Calculated properties

B2 LaCd by DFT (r2SCAN) → net magnetic moment 0.23 μB/atom
HfCuAl2 (P4/mmm, No. 123) by PET-OMat-S (machine-learned potential) → lowest optical phonon at the zone centre (negative if imaginary) 102.0 cm⁻¹